Calculated properties

| crystal | symmetry | case | method | HSE06 mean hole effective mass m_h* [m₀] | experimental value |
|---|---|---|---|---|---|
| Sr2Zn3O5 | Amm2, No. 38 | carriers: both | HSE06 with spin-orbit coupling where it matters, averaged at 300 K, over all directions | 4.39 | - |
| GeTe | P6_3mc, No. 186 | carriers: holes | HSE06 with spin-orbit coupling where it matters, averaged at 300 K, over all directions | 0.22 | GeTe (R3m): hole mass 0.3 m_e (2e+20 carriers per cm³, density-of-states) |
| Ag2HgSiTe4 | I-42m, No. 121 | - | HSE06 with spin-orbit coupling where it matters, averaged at 300 K, over all directions | 0.47 | - |
| MgSnP2 | I-42d | - | HSE06 with spin-orbit coupling where it matters, averaged at 300 K, over all directions | 0.61 | - |